DFT results

crystal & space group & theory & remark & result \\
\hline
Ta3TiC4 & Pm-3m & r2SCAN & - & conventional cell volume 87.09 Å³; number of formula units Z 1; volume per atom 10.89 Å³ \\
Mo$_3$S$_7$Cl$_4$ & P2$_1$/c, monoclinic & r2SCAN+rVV10 & - & unit cell volume 1322 Å³; number of atoms in the cell 56 \\
Ta$_3$MoSnP$_3$ & Amm2, orthorhombic & PET-OMAD-S (machine-learned potential) & - & unit-cell volume (Z = 2) 263.6 Å³ \\
CaAs2 & P21/m & r2SCAN & - & conventional cell volume 138.6 Å³; number of formula units Z 2; volume per atom 23.09 Å³ \\
NiPdGe$_2$ & Pmn2$_1$, orthorhombic & PET-OMat-S (machine-learned potential) & - & cell volume V (8 atoms) 121.8 Å³ \\
Nb$_5$WCo$_4$ & P4/mmm, tetragonal & HISS & - & volume of the conventional unit cell 143.9 Å³; number of formula units Z 1 \\
SrCaRu$_2$Pb$_4$O$_{12}$ & P$\bar{1}$, triclinic & PBEsol & - & unit cell volume 278.1 Å³; number of formula units Z 1 \\
MgZnI$_4$ & P2/m, monoclinic & PBE+D3(BJ) & - & volume of the unit cell (6 atoms) 194.6 Å³ \\
Na$_2$MoOBr$_5$ & I4mm, tetragonal & MACE-MPA-0 (machine-learned potential) & not the ground state & unit cell volume (18 atoms) 586.4 Å³ \\
AgZn$_2$F$_6$ & P4$_2$/mnm, tetragonal & r2SCAN & - & unit cell volume 224.3 Å³; number of formula units Z 2 \\
Ag2GaBSSe3 & P1 & r2SCAN & - & unit cell volume 168.1 Å³; number of formula units Z 1 \\
LaZr$_3$N$_4$ & Pm$\bar{3}$m, cubic & PBEsol & - & volume of the unit cell 106.3 Å³; number of formula units Z 1 \\